Simulation summary

## molybdenum diphosphide (MoP2) (C2/m)
r2SCAN+rVV10 results
magnetic moment: 0.00 Bohr magnetons per atom

## intermetallic NiCuAl2 (P4/mmm)
PBEsol results
electron-phonon resistivity at 300 K: 6.0 μΩ·cm